DFT results

Q: What does r²SCAN give for tetragonal Rb2SrCdAs2 [P-4m2]?
A: The unit-cell volume is 202.1 Å³, the number of formula units Z is 1 and the volume per atom is 33.68 Å³.

Q: What does r²SCAN give for cubic V2Fe21B6 [Fm-3m]?
A: The unit-cell volume is 1209 Å³ and the number of formula units Z is 4.

Task: estimate the r²SCAN result for cubic MgTiRhAl [F-43m].
Answer: volume of the unit cell 241.4 Å³ and number of formula units Z 4

Q: What does optB88-vdW give for C14 ScFe2 [P63/mmc]?
A: The conventional cell volume (12 atoms) is 164.6 Å³.

Q: What does r²SCAN+rVV10 give for rhombohedral CaPd3O7 [R-3]?
A: The cell volume (hexagonal axes, 66 atoms) is 849.4 Å³ and the volume per atom is 12.87 Å³.

Task: estimate the HISS result for Mn4FePtNi4 [P4/m] (remark: doubtful: it relaxed to a cell whose proportions differ from the given one's by over 8%).
Answer: conventional cell volume 135.9 Å³ and number of atoms in the cell 10

Task: estimate the r²SCAN result for orthorhombic La2GaSiH3 [Amm2].
Answer: unit-cell volume (Z = 2) 223.6 Å³ and volume per atom 15.97 Å³

Task: estimate the r²SCAN result for Cu3Mn4ZrO12 [Im-3].
Answer: volume of the conventional unit cell 378.8 Å³, number of formula units Z 2 and volume per atom 9.470 Å³

Task: estimate the r²SCAN result for monoclinic CrGeOS [Cm].
Answer: unit cell volume 141.0 Å³ and number of formula units Z 2

Q: What does r²SCAN give for Cr3Si-type Ti3Hg?
A: The cell volume is 138.9 Å³, the number of formula units Z is 2 and the volume per atom is 17.36 Å³.

Task: estimate the HSE result for tetragonal Na2SrSiO4 [I-42m].
Answer: cell volume (Z = 2) 211.0 Å³ and volume per atom 13.19 Å³

Task: estimate the r²SCAN result for orthorhombic FrTaB2O6 [Pmn21].
Answer: unit cell volume (20 atoms) 295.6 Å³

Q: What does GGA-PBEsol give for tetragonal NaAg2SbTe4 [I-42m]?
A: The unit cell volume is 548.8 Å³ and the number of atoms in the cell is 16.

Task: estimate the r²SCAN result for Sc3AlAs4S16 [I-4].
Answer: cell volume V 1251 Å³, number of formula units Z 2 and volume per atom 26.06 Å³

Task: estimate the r²SCAN result for tetragonal Fe4Rh [I4/m].
Answer: unit cell volume 123.8 Å³ and number of formula units Z 2

Task: estimate the SevenNet-l3i5 (machine-learned potential) result for orthorhombic CoNiSi4 [Pmmn].
Answer: cell volume V (Z = 2) 155.6 Å³

Task: estimate the GGA-PBEsol result for tetragonal Ba2CdH6 [I4/mmm].
Answer: unit cell volume (18 atoms) 255.0 Å³ and volume per atom 14.17 Å³

Task: estimate the r²SCAN+SOC result for rhombohedral ZrNbMoP3 [R3].
Answer: volume of the conventional unit cell (hexagonal axes) 293.1 Å³ and number of atoms in the cell 18

Q: What does r²SCAN give for orthorhombic NbRh [Pmma]?
A: The unit-cell volume is 62.89 Å³ and the number of atoms in the cell is 4.

Q: What does HSE give for corundum V2O3 [R-3c] (remark: doubtful: it relaxed to a cell whose proportions differ from the given one's by over 8%)?
A: The unit cell volume (hexagonal axes) is 303.2 Å³ and the number of formula units Z is 6.

Task: estimate the GGA-PBEsol result for monoclinic RuPtNi4 [C2/m].
Answer: conventional cell volume 140.6 Å³ and number of formula units Z 2

Task: estimate the r²SCAN result for orthorhombic Rh4SnAs3 [Imm2].
Answer: cell volume (16 atoms) 263.5 Å³

Q: What does r²SCAN+rVV10 give for monoclinic RbVOCl4 [C2]?
A: The cell volume V is 335.6 Å³ and the number of formula units Z is 2.

Q: What does r²SCAN+rVV10 give for hexagonal RaCdOSe [P63mc]?
A: The unit cell volume (Z = 2) is 210.7 Å³.